crystal & space group & method & highest vibration at Γ, with the longitudinal shift [cm⁻¹] & static birefringence \\
\hline
Cu5O2(PO4)2 & P-1 & r2SCAN+U, with HSE06's ε∞ & 1199 & 0.5 \\